Calculated properties

| Crystal | Space group | Functional | Result |
|---|---|---|---|
| Sr3In4Pb | Cmcm | DFT-r2SCAN | unit cell volume 1012 Å³; number of atoms in the cell 32 |
| α-nitrogen trifluoride | - | rev-vdW-DF2 | unit cell volume 239.7 Å³; number of formula units Z 4 |
| KSbO2 | R-3m, rhombohedral | DFT-r2SCAN | unit cell volume (hexagonal axes, 12 atoms) 199.0 Å³; volume per atom 16.59 Å³ |
| Cu3TeO3F3 | R3 | DFT-PBEsol | unit cell volume (hexagonal axes) 364.1 Å³; number of formula units Z 3 |